Calculated properties

TaNb12Al3 (space group Pmmm) by the Boltzmann equation for a metal (r2SCAN, scaled by Ziman's formula, with PBEsol's spin-orbit correction) => Ziman resistivity ρe-ph at T = 77 K (r²SCAN plus SOC correction, if any) 28.53 μΩ·cm
AuPb3 (space group I-42m) by the Boltzmann equation for a metal (r2SCAN, scaled by Ziman's formula, with PBEsol's spin-orbit correction) => Ziman resistivity ρe-ph at T = 77 K (r²SCAN plus SOC correction, if any) 44.20 μΩ·cm